Calculated properties

| Formula | Symmetry | Method | Result |
|---|---|---|---|
| tetragonal Yb4Sb2O | I4/mmm, tetragonal | DFT-PBEsol | unit cell volume (14 atoms) 331.7 Å³ |
| BaFeO2 | C2/c | r²SCAN+U | unit cell volume 796.8 Å³; number of formula units Z 12 |
| rhombohedral indium tungsten oxide In6WO12 | R-3, rhombohedral | PET-OMAD-S (machine-learned potential) | volume of the conventional unit cell (hexagonal axes) 704.5 Å³; number of formula units Z 3 |
| B3 BeS | - | rSCAN | unit cell volume 115.4 Å³; number of formula units Z 4; volume per atom 14.43 Å³ |
| tetragonal strontium calcium zirconium oxide SrCaZr2O6 | I-42m, tetragonal | DFT-PBE | cell volume V 276.0 Å³; number of atoms in the cell 20; volume per atom 13.80 Å³ |
| trigonal yttrium cadmium oxide Y2Cd6O9 | P-31m, trigonal | DFT-r2SCAN | conventional cell volume (17 atoms) 236.6 Å³ |
| CsAu2As | P4/nmm | r²SCAN+rVV10 | cell volume V (8 atoms) 237.8 Å³ |
| cubic potassium vanadium selenide K3VSe4 | I-43m, cubic | PET-OMat-S (machine-learned potential) | unit cell volume (16 atoms) 523.2 Å³; volume per atom 32.70 Å³ |
| monoclinic tin selenide Sn6Se5 | C2/m, monoclinic | DFT-r2SCAN | cell volume 605.1 Å³; number of atoms in the cell 22 |
| orthorhombic Hg5STe4 | Imm2, orthorhombic | PET-OMAD-S (machine-learned potential) | unit cell volume 650.7 Å³; number of formula units Z 2; volume per atom 32.53 Å³ |
| TaNb2Mo2Si10 | Fmmm | DFT-r2SCAN | unit cell volume (Z = 4) 845.9 Å³; volume per atom 14.10 Å³ |
| ilmenite NiTiO3 | R-3, rhombohedral | DFT-PBE | unit-cell volume (hexagonal axes, 30 atoms) 307.8 Å³; volume per atom 10.26 Å³ |
| triclinic C10H6F3LiN6 | P-1, triclinic | r²SCAN+rVV10 | unit-cell volume (Z = 2) 616.7 Å³ |
| zircon VGdO4 | - | DFT-r2SCAN | unit cell volume 330.0 Å³; number of atoms in the cell 24 |
| triclinic gadolinium copper oxide Gd3CuO6 | P-1, triclinic | r²SCAN+U | unit-cell volume (10 atoms) 133.7 Å³ |
| monoclinic indium aluminum gallium sulfide In2AlGaS4 | C2, monoclinic | DFT (LDA) | conventional cell volume (16 atoms) 376.2 Å³; volume per atom 23.51 Å³ |
| hcp Pd | - | DFT-PBE | volume of the unit cell (2 atoms) 30.75 Å³ |
| orthorhombic Ti5Pd intermetallic | Cmmm, orthorhombic | MACE-MPA-0 (machine-learned potential) | volume of the conventional unit cell 198.1 Å³; number of atoms in the cell 12; volume per atom 16.50 Å³ |
| tetragonal Zn4SSe2Te | I-4, tetragonal | Stillinger-Weber (force field) | conventional cell volume 376.7 Å³; number of formula units Z 2; volume per atom 23.54 Å³ |
| rhombohedral yttrium aluminum carbide Y2Al2C3 | R-3m, rhombohedral | DFT-r2SCAN | volume of the unit cell (hexagonal axes, Z = 6) 586.7 Å³ |
| cubic thallium hafnium fluoride Tl2HfF6 | Fm-3m, cubic | DFT-r2SCAN | volume of the unit cell (36 atoms) 668.5 Å³ |
| tetragonal BiOI | - | r²SCAN+D3(BJ) | unit cell volume 147.6 Å³; number of atoms in the cell 6; volume per atom 24.60 Å³ |
| Al2InGaO6 | P-6m2 | DFT-r2SCAN | unit cell volume (10 atoms) 108.4 Å³ |
| YSiO | R-3m | SevenNet-0 (machine-learned potential) | unit-cell volume (hexagonal axes) 303.7 Å³; number of atoms in the cell 18 |
| Sc3Ga5O12 | Cm | DFT-r2SCAN | cell volume 458.4 Å³; number of atoms in the cell 40 |
| InZr2F9 | P321 | DFT-PBE | unit cell volume (12 atoms) 255.0 Å³ |
| cubic NbNi2Sn intermetallic | Fm-3m, cubic | N12 | unit cell volume 229.6 Å³; number of atoms in the cell 16 |
| Li4Cu5 | I4/mmm | MACE-MPA-0 (machine-learned potential) | volume of the conventional unit cell (Z = 2) 231.7 Å³ |
| monoclinic Ga2In2PAs3 | Cm, monoclinic | PET-MAD-S 1.6 (machine-learned potential) | volume of the unit cell (16 atoms) 399.4 Å³ |
| monoclinic LaAsS2 | Cm, monoclinic | DFT-r2SCAN | volume of the conventional unit cell 496.3 Å³; number of formula units Z 4 |
| cubic manganese indium oxide Mn3InO6 | Ia-3, cubic | DFT-r2SCAN | volume of the unit cell (Z = 8) 896.8 Å³ |
| monoclinic barium strontium titanium oxide BaSrTi2O6 | Cm, monoclinic | MACE-MPA-0 (machine-learned potential) | unit cell volume (20 atoms) 258.0 Å³ |